We ran r²SCAN on hexagonal Cs3PdC2 (P6322) and found that its total magnetic moment per atom is 0.00 μB/atom.
We ran r²SCAN on hexagonal Gd2Fe2I (P-6m2) (remark: the magnetic order is undecided) and found that its total magnetic moment per atom is 2.29 μB/atom.